DFT results

Formula & Space group & Theory & Result \\
\hline
Zn$_2$Cd$_3$Te$_4$Se & #8 & GGA-PBEsol & volume of the unit cell 604.3 Å³; number of formula units Z 2 \\
VCo3 & I4/mmm & GGA-PBEsol & unit cell volume (Z = 2) 84.57 Å³ \\
orthorhombic GaLaO$_3$ & #62 & r²SCAN+rVV10 & volume of the unit cell 235.0 Å³; number of atoms in the cell 20 \\
Fe$_9$Cr$_3$Y & #44 & r²SCAN & volume of the conventional unit cell (Z = 2) 353.9 Å³ \\
gamma-CuBr & #216 & optB88-vdW & cell volume V (Z = 4) 186.1 Å³; volume per atom 23.26 Å³ \\
AlMoN$_2$ & #141 & HSE & volume of the unit cell (16 atoms) 146.3 Å³ \\
Ga$_2$SbTe$_2$Se$_2$ & #8 & HSE & conventional cell volume (14 atoms) 421.1 Å³ \\
Zr$_2$Ag$_2$F$_{11}$ & #65 & r²SCAN & unit cell volume 483.9 Å³; number of formula units Z 2; volume per atom 16.13 Å³ \\
CoNiSi$_4$ & #166 & SevenNet-l3i5 (machine-learned potential) & unit-cell volume (hexagonal axes) 233.7 Å³; number of atoms in the cell 18 \\
ordered Ga$_{0.5}$Al$_{0.5}$Sb & #115 & GGA-PBEsol & conventional cell volume (4 atoms) 115.9 Å³ \\
La$_2$BaSi$_{28}$N$_{40}$ & #1 & r²SCAN & volume of the conventional unit cell (Z = 1) 849.9 Å³ \\
FrK2NbO4 & I-42m & GGA-PBEsol & volume of the unit cell 344.2 Å³; number of formula units Z 2 \\